Calculated properties

BaTaSbO6 [P-31c, #163], at 300 K; DFT-r2SCAN; median mean free path (MFP) of heat-conducting phonons: 21 nm; κ-weighted median phonon speed: 2.5 km s⁻¹; median τ_ph (heat carriers): 9.7 ps
Rb2CuV2O4(PO4)2 [P2_1/c, #14], at 300 K; DFT-r2SCAN; median mean free path (MFP) of heat-conducting phonons: 2.0 nm; median τ_ph (heat carriers): 1.9 ps
BeCN2 [I-4m2, #119], at 600 K; DFT-r2SCAN; median mean free path (MFP) of heat-conducting phonons: 12 nm; κ-weighted median phonon speed: 5.9 km s⁻¹; median τ_ph (heat carriers): 2.2 ps
full-Heusler Co2MnGa, at 600 K; DFT-r2SCAN; median mean free path (MFP) of heat-conducting phonons: 13 nm; κ-weighted median phonon speed: 2.8 km s⁻¹; median τ_ph (heat carriers): 4.7 ps
CeVO4Cl [C2/m, #12], at 300 K; DFT-r2SCAN; median mean free path (MFP) of heat-conducting phonons: 17 nm; κ-weighted median phonon speed: 2.9 km s⁻¹; median τ_ph (heat carriers): 5.0 ps
La2O2S [P63/mmc], at 600 K; DFT-r2SCAN; median mean free path (MFP) of heat-conducting phonons: 30 nm; κ-weighted median phonon speed: 2.7 km s⁻¹; median τ_ph (heat carriers): 9.9 ps
TiVO4 [C2/m, #12], at 300 K; r2SCAN+U; median mean free path (MFP) of heat-conducting phonons: 45 nm; κ-weighted median phonon speed: 3.7 km s⁻¹; median τ_ph (heat carriers): 9.5 ps
Ba3Y2F12 [P4/mbm, #127], at 300 K; DFT-r2SCAN; median mean free path (MFP) of heat-conducting phonons: 4.5 nm; κ-weighted median phonon speed: 1.8 km s⁻¹; median τ_ph (heat carriers): 2.5 ps
ullmannite-type BiIrTe, at 600 K; DFT-r2SCAN; median mean free path (MFP) of heat-conducting phonons: 56 nm; κ-weighted median phonon speed: 2.1 km s⁻¹; median τ_ph (heat carriers): 21 ps
BaLaAgSe2S [Cmcm, #63], at 300 K; r2SCAN+rVV10; median mean free path (MFP) of heat-conducting phonons: 22 nm; κ-weighted median phonon speed: 1.8 km s⁻¹; median τ_ph (heat carriers): 13 ps
InSiS3 [P-31m, #162], at 300 K; r2SCAN+rVV10; median mean free path (MFP) of heat-conducting phonons: 91 nm; κ-weighted median phonon speed: 3.1 km s⁻¹; median τ_ph (heat carriers): 27 ps
BiRuTe [P21/c], at 300 K; DFT-r2SCAN; median mean free path (MFP) of heat-conducting phonons: 120 nm; κ-weighted median phonon speed: 2.3 km s⁻¹; median τ_ph (heat carriers): 45 ps
Li2CoW2O8 [P-1, #2], at 300 K; r2SCAN+U; median mean free path (MFP) of heat-conducting phonons: 26 nm; κ-weighted median phonon speed: 2.8 km s⁻¹; median τ_ph (heat carriers): 8.8 ps
Cu2ZnSiTe2Se2 [C2], at 300 K; DFT-r2SCAN; median mean free path (MFP) of heat-conducting phonons: 130 nm; κ-weighted median phonon speed: 2.2 km s⁻¹; median τ_ph (heat carriers): 45 ps
HgVO3 [P-1], at 300 K; r2SCAN+rVV10; median mean free path (MFP) of heat-conducting phonons: 3.8 nm; κ-weighted median phonon speed: 1.9 km s⁻¹; median τ_ph (heat carriers): 1.7 ps
langasite-type barium tantalum gallium silicate, at 300 K; DFT-r2SCAN; median mean free path (MFP) of heat-conducting phonons: 47 nm; κ-weighted median phonon speed: 2.6 km s⁻¹; median τ_ph (heat carriers): 14 ps